Calculated properties

SrCaAsCl in R3m / r2SCAN+rVV10 shifted to the HSE06 gap / calculated onset–gap separation (E_onset − E_gap): 0.13 eV / direct absorption onset at α = 10 μm⁻¹: 2.52 eV / direct absorption coefficient at 589 nm: 0.00 per μm / η_max of an ideal 0.5 μm thick solar cell (direct transitions only): 18.3 %
CaCe₂S₂F₄ in I4/mmm / r2SCAN shifted to the HSE06 gap / calculated onset–gap separation (E_onset − E_gap): 0.00 eV / direct absorption onset at α = 10 μm⁻¹: 4.67 eV / direct absorption coefficient at 589 nm: 0.00 per μm / η_max of an ideal 0.5 μm thick solar cell (direct transitions only): 17.9 %
Cs₂NaInBi₂ in Ibam / r2SCAN shifted to the HSE06 gap+SOC / calculated onset–gap separation (E_onset − E_gap): 0.26 eV / direct absorption onset at α = 10 μm⁻¹: 1.37 eV / direct absorption coefficient at 589 nm: 21 per μm / η_max of an ideal 0.5 μm thick solar cell (direct transitions only): 4.3 %
BiNiRhO6 in P42nm / r2SCAN+U shifted to the HSE06 gap / calculated onset–gap separation (E_onset − E_gap): 0.07 eV / direct absorption onset at α = 10 μm⁻¹: 1.33 eV / direct absorption coefficient at 589 nm: 31 per μm / η_max of an ideal 0.5 μm thick solar cell (direct transitions only): 30.6 %